Y8Ag2Ga (C2/m) / r2SCAN / unit cell volume: 615.3 Å³ / number of formula units Z: 2 / volume per atom: 27.97 Å³
olivine manganese(II) orthogermanate / r2SCAN+U / unit cell volume (28 atoms): 342.4 Å³